DFT results

Calculations on strontium silver ruthenium oxide (Sr2Ag3RuO6) (space group No. 12) with r2SCAN shifted to the HSE06 gap yield an index of refraction for b-polarized light (589 nm) of 2.51, an index of refraction at 589 nm along a principal axis tilted 5° from a of 2.56 and a refractive index at 589 nm for light polarized nearly perpendicular to the ab plane of 2.80.
With a dielectric-dependent hybrid with spin–orbit coupling, we obtain for the interface of AgSbO3 with BiAl0.25Sc0.75O3, pseudomorphic on AgSbO3(001) (remark: this method failed a lab check: barrier for electrons) a conduction band step from AgSbO3 to BiAl0.25Sc0.75O3 of 2.583 eV.
Calculations on the 4H-SiC(0001)–Fe3Sn interface with r2SCAN with HSE06 band edges (remark: this method failed its lab check) yield an electron injection barrier of 1.13 eV and a hole injection barrier of 2.00 eV.
With r2SCAN, we obtain for intermetallic FeRh3Al2 (space group No. 123) (+3% strain along [100], no Poisson relaxation) a lowest ω_opt(Γ) (< 0 if imaginary) of 110.5 1/cm.
With r2SCAN with independent particles and HSE06's gap, at 589 nm, we obtain for Ba2ZrTeO6 (space group No. 225) a birefringence at 589 nm (if below the direct band gap) of 0.000 and a refractive index at 589 nm (for photon energies below the direct gap) of 2.39.
Calculations on a 2D form of Sr2FeO3Br (space group No. 129) (2 monolayers) with BEEF-vdW yield a density of electronic states g(E) within roughly 0.2 eV on either side of the Fermi level of 0.286 states/eV per atom, a DOS spin polarization near EF of -70.86 % and a maximum local spin moment of 3.663 Bohr magnetons.
Calculations on Mn6FeIr (space group P4/mmm) with r2SCAN yield a volume dependence of the magnetic moment, ∂ln m/∂ln V of 0.67 and a bulk modulus −V(∂P/∂V) of 123 GPa.
With r2SCAN+rVV10, we obtain for Ni2P2Se3S3 (space group P1) (at 300 K) a lattice thermal conductivity κL in the a direction of 9.6 W m-1 K-1, a lattice thermal conductivity along [010] of 9.2 W m-1 K-1 and a κL along c of 2.3 W m-1 K-1.